hybrid DFT (HSE06) run on monoclinic Sc₂OBr₃ in C2/m finished: calculated energy gap = 1.05 eV
DFT (r2SCAN) run on orthorhombic Ti₃NbB₄ in Amm2 finished: elastic constant C44 = 200 GPa, elastic constant C55 = 200 GPa, elastic constant C66 = 246 GPa